Calculated properties

According to r²SCAN+rVV10, RhVSe₄ (Cm) has a states at the Fermi level per eV per atom of its element (Rh 4d) of 0.028, a states at the Fermi level per eV per atom of its element (V 3d) of 0.41 and a states at the Fermi level per eV per atom of its element (Se 4p) of 0.076. At the PBEsol level, NaLiSe (P4/nmm) shows a formation energy of -1.17 eV per atom.